{"formula": "MnNiPdAl", "sg": "F-43m, cubic", "xc": "r2SCAN+SOC", "orbital magnetic moment of manganese with spins along the a axis [Bohr magnetons]": 0.009, "orbital magnetic moment of nickel with spins along the a axis [Bohr magnetons]": 0.031, "orbital magnetic moment of palladium with spins along the a axis [Bohr magnetons]": 0.013}
{"formula": "K3Cr(O2)4", "sg": "I-42m, tetragonal", "xc": "r2SCAN+SOC", "Cr orbital moment for magnetization along the c axis [Bohr magnetons]": -0.022, "orbital magnetic moment of chromium with spins along the a axis [Bohr magnetons]": -0.008}
{"formula": "TiMnCu4In2", "sg": "P4/mmm", "xc": "r2SCAN+SOC", "Ti orbital moment for magnetization along the c axis [Bohr magnetons]": -0.002, "orbital magnetic moment of titanium with spins along the a axis [Bohr magnetons]": -0.005}
{"formula": "Zr3Mn2Cu", "sg": "P4/mmm", "xc": "r2SCAN+SOC", "Cu orbital moment for magnetization along the c axis [Bohr magnetons]": 0.003, "orbital magnetic moment of copper with spins along the a axis [Bohr magnetons]": 0.006}
{"formula": "Sc3Fe7Cu2", "sg": "R-3m, rhombohedral", "xc": "r2SCAN+SOC", "Cu orbital moment for magnetization along the c axis [Bohr magnetons]": 0.011, "orbital magnetic moment of copper with spins along the a axis [Bohr magnetons]": 0.012}
{"formula": "Hf4FeNi", "sg": "I422, tetragonal", "xc": "r2SCAN+SOC", "Fe orbital moment for magnetization along the c axis [Bohr magnetons]": 0.028, "Ni orbital moment for magnetization along the c axis [Bohr magnetons]": 0.025}
{"formula": "CoZn4", "sg": "I4/m, tetragonal", "xc": "r2SCAN+SOC", "Co orbital moment for magnetization along the c axis [Bohr magnetons]": 0.063, "orbital magnetic moment of cobalt with spins along the a axis [Bohr magnetons]": 0.054}
{"formula": "HfMnGe", "sg": "P4/nmm", "xc": "r2SCAN+SOC", "Ge orbital moment for magnetization along the c axis [Bohr magnetons]": 0.002}
{"formula": "Sc2CoCu", "sg": "P4/mmm, tetragonal", "xc": "r2SCAN+SOC", "Co orbital moment for magnetization along the c axis [Bohr magnetons]": 0.042, "orbital magnetic moment of scandium with spins along the a axis [Bohr magnetons]": -0.003, "orbital magnetic moment of cobalt with spins along the a axis [Bohr magnetons]": 0.044}
{"formula": "Hf2VAl3", "sg": "P6_3/mmc, hexagonal", "xc": "r2SCAN+SOC", "V orbital moment for magnetization along the c axis [Bohr magnetons]": -0.101, "orbital magnetic moment of vanadium with spins along the a axis [Bohr magnetons]": -0.057}
{"formula": "Sc2NiPt9", "sg": "P4/mmm, tetragonal", "xc": "r2SCAN+SOC", "m_orb(Ni) for M ∥ b [Bohr magnetons]": 0.043, "Ni orbital moment for magnetization along the c axis [Bohr magnetons]": 0.063}
{"formula": "MgMnRh4Al2", "sg": "P4/mmm, tetragonal", "xc": "r2SCAN+SOC", "m_orb(Rh) for M ∥ b [Bohr magnetons]": -0.006, "Rh orbital moment for magnetization along the c axis [Bohr magnetons]": -0.001}
{"formula": "NaCuCrS3", "sg": "P2_1/m, monoclinic", "xc": "r2SCAN+SOC", "m_orb(Cu) for M ∥ b [Bohr magnetons]": 0.018}
{"formula": "MgHfFe4", "sg": "F-43m, cubic", "xc": "r2SCAN+SOC", "orbital magnetic moment of hafnium with spins along the a axis [Bohr magnetons]": -0.046, "orbital magnetic moment of iron with spins along the a axis [Bohr magnetons]": 0.050}
{"formula": "YCo", "sg": "Pm-3m, cubic", "xc": "r2SCAN+SOC", "Co orbital moment for magnetization along the c axis [Bohr magnetons]": 0.052, "orbital magnetic moment of cobalt with spins along the a axis [Bohr magnetons]": 0.056}
{"formula": "Co2Rh5Pt2", "sg": "C2/m", "xc": "r2SCAN+SOC", "m_orb(Co) for M ∥ b [Bohr magnetons]": 0.083}